First-principles data

r2SCAN gives BV2 [P-3m1, #164] an electronic density of states near the Fermi level (within about 0.2 eV) of 0.685 states/eV per atom, an average Fermi velocity of 3.381 10⁵ m/s, a ħω_p (directional average) of 4.481 eV, a Drude ħω_p (ab-plane component) of 4.974 eV, an unscreened plasma frequency along c of 3.281 eV and an orientation-averaged ρλ product of 9.036 10⁻¹⁶ Ω m².
RPBE gives TaWGe4 [P4/mmm] (on the lattice of TaWSi4) an electronic density of states near the Fermi level (within about 0.2 eV) of 0.245 states/eV per atom.
RPBE predicts that SrCo2As2 [I4/mmm, #139] has an electronic density of states near the Fermi level (within about 0.2 eV) of 0.654 states/eV per atom, a spin polarisation near the Fermi level of 27.16 % and a maximum spin magnetic moment on a single atom of 0.517 μB.
PBEsol predicts that hcp Y [P63/mmc] (+1% biaxial strain in the (0001) plane) has an electronic density of states near the Fermi level (within about 0.2 eV) of 1.913 states/eV per atom, an average Fermi velocity of 2.676 10⁵ m/s, a ħω_p (directional average) of 4.134 eV, a Drude ħω_p (ab-plane component) of 3.462 eV, an unscreened plasma frequency along c of 5.225 eV and an orientation-averaged ρλ product of 10.07 10⁻¹⁶ Ω m².
PBE gives Mo2CGe [P-6m2, #187] an electronic density of states near the Fermi level (within about 0.2 eV) of 0.438 states/eV per atom and an average Fermi velocity of 4.235 10⁵ m/s.
r2SCAN predicts that γ-ZrH [P42/mmc, #131] has an electronic density of states near the Fermi level (within about 0.2 eV) of 0.437 states/eV per atom, an average Fermi velocity of 3.452 10⁵ m/s, a ħω_p (directional average) of 3.900 eV, a Drude ħω_p (ab-plane component) of 3.181 eV, an unscreened plasma frequency along c of 5.040 eV and an orientation-averaged ρλ product of 14.24 10⁻¹⁶ Ω m².
PBEsol predicts that SnGeSi [P3m1, #156] (remark: doubtful) has an electronic density of states near the Fermi level (within about 0.2 eV) of 0.045 states/eV per atom.
PBE gives MoTiNiAl6 [P2, #3] (external pressure of 7.5 GPa) an electronic density of states near the Fermi level (within about 0.2 eV) of 0.576 states/eV per atom.
AM05 predicts that Ti2CN [R-3m, #166] has an electronic density of states near the Fermi level (within about 0.2 eV) of 0.325 states/eV per atom and an average Fermi velocity of 6.076 10⁵ m/s.
LDA predicts that Ag2BC2 [I4/mmm, #139] (constrained to the Sc2BC2 lattice) has an electronic density of states near the Fermi level (within about 0.2 eV) of 0.609 states/eV per atom.
WC gives AgAl [P-6m2, #187] (+0.8% (0001) biaxial strain) an electronic density of states near the Fermi level (within about 0.2 eV) of 0.242 states/eV per atom and an average Fermi velocity of 9.652 10⁵ m/s.
vdW-DF2 predicts that Mg2AgCuAs2 [P-4m2] has an electronic density of states near the Fermi level (within about 0.2 eV) of 0.070 states/eV per atom.